Simulation summary

1. IrRhAl₂ (space group P4/mmm, No. 123): DFT (PBEsol) unit cell volume 52.99 Å³, number of formula units Z 1
2. Ir₄CuNi₃ (space group P1̄, No. 2): r2SCAN meta-GGA unit cell volume (16 atoms) 203.7 Å³
3. KH (potassium hydride) (space group Fm3̄m, No. 225): AM05 volume of the unit cell (8 atoms) 184.9 Å³
4. β-K₂Hg₃Ge₂S₈: r2SCAN+D3(BJ) cell volume V (30 atoms) 771.0 Å³, volume per atom 25.70 Å³